{"formula": "CaAgVO4", "sg": "Pnma, No. 62", "xc": "DFT (r2SCAN)", "bulk-to-shear modulus ratio": 1.79, "v_l [km s⁻¹]": 4.81, "transverse speed of sound [km s⁻¹]": 2.72, "mean sound velocity v_m [km s⁻¹]": 3.02, "Θ_D [K]": 375, "theoretical minimum κ_L [W m⁻¹ K⁻¹]": 0.99}
{"formula": "V3Ni4Si4", "sg": "Immm, No. 71", "xc": "DFT (r2SCAN)", "remark": "metallic, and in good metals electrons carry most of the heat", "bulk-to-shear modulus ratio": 1.71, "v_l [km s⁻¹]": 7.14, "transverse speed of sound [km s⁻¹]": 4.09, "mean sound velocity v_m [km s⁻¹]": 4.54, "Θ_D [K]": 584, "theoretical minimum κ_L [W m⁻¹ K⁻¹]": 1.6}
{"formula": "SrY2PtO5", "sg": "P4/mbm", "xc": "DFT (r2SCAN)", "bulk-to-shear modulus ratio": 3.08, "v_l [km s⁻¹]": 5.36, "transverse speed of sound [km s⁻¹]": 2.55, "mean sound velocity v_m [km s⁻¹]": 2.87, "Θ_D [K]": 358, "theoretical minimum κ_L [W m⁻¹ K⁻¹]": 1.0}
{"formula": "Mg6AgGa5", "sg": "Cmmm, No. 65", "xc": "DFT (r2SCAN)", "remark": "metallic, and in good metals electrons carry most of the heat", "bulk-to-shear modulus ratio": 2.26, "v_l [km s⁻¹]": 4.48, "transverse speed of sound [km s⁻¹]": 2.36, "mean sound velocity v_m [km s⁻¹]": 2.64, "Θ_D [K]": 298, "theoretical minimum κ_L [W m⁻¹ K⁻¹]": 0.74}
{"formula": "ZrRuIrGa", "sg": "F-43m, No. 216", "xc": "DFT (r2SCAN)", "bulk-to-shear modulus ratio": 2.09, "v_l [km s⁻¹]": 5.47, "transverse speed of sound [km s⁻¹]": 2.96, "mean sound velocity v_m [km s⁻¹]": 3.30, "Θ_D [K]": 394, "theoretical minimum κ_L [W m⁻¹ K⁻¹]": 1.0}
{"formula": "Mn2CoPd9", "sg": "P4/mmm, No. 123", "xc": "DFT (r2SCAN)", "remark": "metallic, and in good metals electrons carry most of the heat", "bulk-to-shear modulus ratio": 2.84, "v_l [km s⁻¹]": 4.80, "transverse speed of sound [km s⁻¹]": 2.35, "mean sound velocity v_m [km s⁻¹]": 2.64, "Θ_D [K]": 321, "theoretical minimum κ_L [W m⁻¹ K⁻¹]": 0.88}
{"formula": "Au5Al2", "sg": "C2/c, No. 15", "xc": "DFT (r2SCAN)", "remark": "metallic, and in good metals electrons carry most of the heat", "bulk-to-shear modulus ratio": 4.85, "v_l [km s⁻¹]": 3.37, "transverse speed of sound [km s⁻¹]": 1.36, "mean sound velocity v_m [km s⁻¹]": 1.54, "Θ_D [K]": 177, "theoretical minimum κ_L [W m⁻¹ K⁻¹]": 0.51}
{"formula": "LaPd4Si12", "sg": "Im-3, No. 204", "xc": "DFT (r2SCAN)", "remark": "metallic, and in good metals electrons carry most of the heat", "bulk-to-shear modulus ratio": 16.4, "v_l [km s⁻¹]": 5.14, "transverse speed of sound [km s⁻¹]": 1.22, "mean sound velocity v_m [km s⁻¹]": 1.39, "Θ_D [K]": 160, "theoretical minimum κ_L [W m⁻¹ K⁻¹]": 0.63}
{"formula": "Mn6CoIr", "sg": "Cmmm, No. 65", "xc": "DFT (r2SCAN)", "remark": "metallic, and in good metals electrons carry most of the heat", "bulk-to-shear modulus ratio": 1.89, "v_l [km s⁻¹]": 4.33, "transverse speed of sound [km s⁻¹]": 2.41, "mean sound velocity v_m [km s⁻¹]": 2.69, "Θ_D [K]": 335, "theoretical minimum κ_L [W m⁻¹ K⁻¹]": 0.89}
{"formula": "Sr2MnPd3As4", "sg": "P-4m2, No. 115", "xc": "DFT (r2SCAN)", "remark": "metallic, and in good metals electrons carry most of the heat", "bulk-to-shear modulus ratio": 2.66, "v_l [km s⁻¹]": 4.31, "transverse speed of sound [km s⁻¹]": 2.15, "mean sound velocity v_m [km s⁻¹]": 2.42, "Θ_D [K]": 264, "theoretical minimum κ_L [W m⁻¹ K⁻¹]": 0.65}
{"formula": "brownmillerite-type Ca2MnGaO5", "sg": "Ima2, No. 46", "xc": "r²SCAN+U", "bulk-to-shear modulus ratio": 2.25, "v_l [km s⁻¹]": 7.11, "transverse speed of sound [km s⁻¹]": 3.76, "mean sound velocity v_m [km s⁻¹]": 4.20, "Θ_D [K]": 542, "theoretical minimum κ_L [W m⁻¹ K⁻¹]": 1.5}
{"formula": "CuZr5S10", "sg": "P1, No. 1", "xc": "DFT (r2SCAN)", "remark": "metallic, and in good metals electrons carry most of the heat", "bulk-to-shear modulus ratio": 1.61, "v_l [km s⁻¹]": 4.46, "transverse speed of sound [km s⁻¹]": 2.60, "mean sound velocity v_m [km s⁻¹]": 2.88, "Θ_D [K]": 306, "theoretical minimum κ_L [W m⁻¹ K⁻¹]": 0.68}
{"formula": "CoFeS4", "sg": "P2/m", "xc": "DFT (r2SCAN)", "remark": "metallic, and in good metals electrons carry most of the heat", "bulk-to-shear modulus ratio": 1.37, "v_l [km s⁻¹]": 7.41, "transverse speed of sound [km s⁻¹]": 4.51, "mean sound velocity v_m [km s⁻¹]": 4.98, "Θ_D [K]": 616, "theoretical minimum κ_L [W m⁻¹ K⁻¹]": 1.6}
{"formula": "Co7Sn8", "sg": "P2/m", "xc": "DFT (r2SCAN)", "remark": "metallic, and in good metals electrons carry most of the heat", "bulk-to-shear modulus ratio": 1.80, "v_l [km s⁻¹]": 4.75, "transverse speed of sound [km s⁻¹]": 2.68, "mean sound velocity v_m [km s⁻¹]": 2.99, "Θ_D [K]": 345, "theoretical minimum κ_L [W m⁻¹ K⁻¹]": 0.85}
{"formula": "Sr2Pd4AuSn3", "sg": "P-4m2, No. 115", "xc": "DFT (r2SCAN)", "remark": "metallic, and in good metals electrons carry most of the heat", "bulk-to-shear modulus ratio": 6.62, "v_l [km s⁻¹]": 3.45, "transverse speed of sound [km s⁻¹]": 1.22, "mean sound velocity v_m [km s⁻¹]": 1.39, "Θ_D [K]": 146, "theoretical minimum κ_L [W m⁻¹ K⁻¹]": 0.41}
{"formula": "Ca2LuRuO6", "sg": "P21/c, No. 14", "xc": "DFT (r2SCAN)", "bulk-to-shear modulus ratio": 1.92, "v_l [km s⁻¹]": 6.69, "transverse speed of sound [km s⁻¹]": 3.71, "mean sound velocity v_m [km s⁻¹]": 4.13, "Θ_D [K]": 531, "theoretical minimum κ_L [W m⁻¹ K⁻¹]": 1.5}